Simulation summary

1. CuScZrS4 (space group Imma): HSE06 electronic contribution to the dielectric constant 8.21, refractive index 2.87, birefringence magnitude 0.016, normal-incidence reflectance below the band gap 0.233, optical polarizability 23.9 Å³ per formula unit